Simulation summary

Crystal & Space group & System & Functional & Remark & Result \\
\hline
Ba2CaBi2 & Cmc21 & C on Bi's site, site 4a at 0 0.18 0.74 & HSE06 & - & acceptor ionization energy (0/−) 0.90 eV; (0/−) defect level below the bottom of the conduction band 0.47 eV \\
triclinic C$_{19}$H$_{13}$BrO$_{3}$S & P$\bar{1}$, #2 & chlorine substituting for oxygen (Cl$_\text{O}$), site 2i at 0.25 0.84 0.4 & r2SCAN+rVV10 with HSE06 band edges & - & (+/0) defect level above the top of the valence band 0.53 eV; donor ionization energy (+/0) 2.99 eV; acceptor ionization energy (0/−) 1.54 eV; (0/−) defect level below the bottom of the conduction band 1.98 eV \\
tetragonal Zn$_{2}$GaPN$_{4}$ & I$\bar{4}$, #82 & antisite nitrogen on the gallium sublattice (N$_\text{Ga}$) & HSE06 & - & (2+/+) defect level above the top of the valence band 0.49 eV; (2+/+) defect level below the bottom of the conduction band 3.39 eV; (+/0) defect level above the top of the valence band 0.98 eV; donor ionization energy (+/0) 2.90 eV; acceptor ionization energy (0/−) 2.22 eV; (0/−) defect level below the bottom of the conduction band 1.66 eV \\
orthorhombic V$_{2}$O$_{5}$ & Pmmn, #59 & titanium substituting for vanadium (Ti$_\text{V}$) & HSE06 & - & (2+/+) defect level above the top of the valence band 1.38 eV; (2+/+) defect level below the bottom of the conduction band 1.89 eV; (+/−) defect level above the top of the valence band 1.66 eV; (+/−) defect level below the bottom of the conduction band 1.61 eV \\
tetragonal CaAu$_{2}$O$_{4}$ & I4$_{1}$/a, #88 & chlorine substituting for oxygen (Cl$_\text{O}$) & HSE06 & - & (+/0) defect level above the top of the valence band 2.52 eV; donor ionization energy (+/0) 0.83 eV; acceptor ionization energy (0/−) 2.96 eV; (0/−) defect level below the bottom of the conduction band 0.39 eV \\
monoclinic Cu$_{2}$HgGeSeS$_{3}$ & Cm, #8 & fluorine substituting for sulfur (F$_\text{S}$), site 4b at 0.35 0.28 0.22 & r2SCAN with HSE06 band edges & - & (+/0) defect level above the top of the valence band 0.94 eV; donor ionization energy (+/0) 0.01 eV \\
Ag2Mo2O7 & P-1 & Ta on Mo's site, site 2i at 0.24 0.73 0.04 & HSE06 & - & (+/0) defect level above the top of the valence band 0.08 eV; donor ionization energy (+/0) 3.00 eV; acceptor ionization energy (0/−) 0.62 eV; (0/−) defect level below the bottom of the conduction band 2.47 eV \\
kesterite Ag$_{2}$ZnSnTe$_{4}$ & - & antisite tin on the zinc sublattice (Sn$_\text{Zn}$) & r2SCAN+rVV10 with HSE06 band edges & further charges may be stable & (2+/+) defect level above the top of the valence band 0.34 eV; (2+/+) defect level below the bottom of the conduction band 0.54 eV; (+/0) defect level above the top of the valence band 0.53 eV; donor ionization energy (+/0) 0.35 eV \\
monoclinic HfO2 & P21/c & Al on Hf's site next to Ca on Hf's site & PBE0 & the host may rearrange around Al_Hf–Ca_Hf(0); the host may rearrange around Al_Hf–Ca_Hf(-1) & acceptor ionization energy (0/−) 1.06 eV \\
pyrochlore Bi$_{2}$Pt$_{2}$O$_{7}$ & - & hydrogen interstitial defect (H$_\text{i}$) & r2SCAN with HSE06 band edges & - & (+/0) defect level above the top of the valence band 1.59 eV; donor ionization energy (+/0) 0.50 eV \\
orthorhombic CsCuS$_{4}$ & P2$_{1}$2$_{1}$2$_{1}$, #19 & arsenic substituting for sulfur (As$_\text{S}$), site 4a at 0.15 0.36 0.85 & r2SCAN+rVV10 with HSE06 band edges & - & (+/0) defect level above the top of the valence band 0.70 eV; donor ionization energy (+/0) 2.14 eV; acceptor ionization energy (0/−) 1.48 eV; (0/−) defect level below the bottom of the conduction band 1.36 eV \\
monoclinic Ga$_{4}$SnS$_{7}$ & Pc, #7 & tin vacancy (V$_\text{Sn}$) & r2SCAN with HSE06 band edges & further charges may be stable & (−/2−) defect level above the top of the valence band 1.25 eV; (−/2−) defect level below the bottom of the conduction band 1.99 eV \\
tetragonal Li$_{2}$CN$_{2}$ & I4/mmm, #139 & nitrogen vacancy (V$_\text{N}$) & r2SCAN with HSE06 band edges & - & (+/0) defect level above the top of the valence band 3.67 eV; donor ionization energy (+/0) 1.23 eV; acceptor ionization energy (0/−) 4.71 eV; (0/−) defect level below the bottom of the conduction band 0.18 eV \\
monoclinic LaCuTeS & P2$_{1}$/c, #14 & sulfur vacancy (V$_\text{S}$) & HSE06 & further charges may be stable & (2+/+) defect level above the top of the valence band 0.51 eV; (2+/+) defect level below the bottom of the conduction band 0.55 eV; (+/0) defect level above the top of the valence band 0.75 eV; donor ionization energy (+/0) 0.32 eV \\
monoclinic Sr$_{3}$Si$_{2}$As$_{4}$ & C2/c, #15 & sulfur substituting for arsenic (S$_\text{As}$), site 8f at 0.24 0.43 0.25 & DD-RSH-CAM & - & (+/0) defect level above the top of the valence band 1.56 eV; donor ionization energy (+/0) 0.03 eV \\
Cu6As4S9 & P1 & Mg on Cu's site, site 1a at 0.85 0.94 0.61 & r2SCAN with HSE06 band edges & further charges may be stable & (+/−) defect level above the top of the valence band 0.58 eV; (+/−) defect level below the bottom of the conduction band 0.53 eV \\
rhombohedral TlLuTe$_{2}$ & R$\bar{3}$m, #166 & thallium vacancy (V$_\text{Tl}$) & r2SCAN+rVV10 with HSE06 band edges & Its formation energy is below zero at every Fermi level, so either the crystal takes up this defect in bulk, or a competing phase that would limit it isn't listed & acceptor ionization energy (0/−) 0.01 eV; (0/−) defect level below the bottom of the conduction band 0.95 eV \\
tetragonal La$_{2}$O$_{2}$Te & I4/mmm, #139 & tellurium vacancy (V$_\text{Te}$) & DD-RSH-CAM & further charges may be stable & (2+/+) defect level above the top of the valence band 1.91 eV; (2+/+) defect level below the bottom of the conduction band 1.15 eV; (+/0) defect level above the top of the valence band 2.45 eV; donor ionization energy (+/0) 0.60 eV \\
orthorhombic CuInHfS$_{4}$ & Imma, #74 & fluorine substituting for sulfur (F$_\text{S}$), site 8h at 0 0.01 0.25 & HSE06 & further charges may be stable & (+/0) defect level above the top of the valence band 1.29 eV; donor ionization energy (+/0) 0.01 eV \\
CdZnS2 & Pmc21 & Pr on Cd's site & HSE06 & 4f levels left out & (+/0) defect level above the top of the valence band 2.58 eV; donor ionization energy (+/0) 0.03 eV \\
bixbyite In$_{2}$O$_{3}$ & - & complex formed by nitrogen substituting for oxygen and magnesium substituting for indium (N$_\text{O}$–Mg$_\text{In}$) & r2SCAN & the host may rearrange around Mg_In–N_O(+4) & (4+/2+) defect level above the top of the valence band 0.12 eV \\
a-La$_{2}$O$_{3}$ & - & tungsten substituting for lanthanum (W$_\text{La}$), mean over sites & HSE06 & this method failed its lab check; a learned potential made the glass & (3+/2+) defect level above the top of the valence band 3.18 eV; (3+/2+) defect level below the bottom of the conduction band 1.60 eV; (2+/+) defect level above the top of the valence band 3.30 eV; (2+/+) defect level below the bottom of the conduction band 1.47 eV; (+/0) defect level above the top of the valence band 3.80 eV; donor ionization energy (+/0) 0.97 eV \\
MgSn(BO3)2 & R-3 & Mg on Sn's site & r2SCAN with HSE06 band edges & further charges may be stable & (−/2−) defect level above the top of the valence band 2.53 eV; (−/2−) defect level below the bottom of the conduction band 3.31 eV \\
monoclinic GeNb$_{2}$O$_{6}$ & Cc, #9 & gallium substituting for germanium (Ga$_\text{Ge}$) & HSE06 & - & (+/0) defect level above the top of the valence band 1.71 eV; donor ionization energy (+/0) 0.98 eV; acceptor ionization energy (0/−) 1.86 eV; (0/−) defect level below the bottom of the conduction band 0.83 eV \\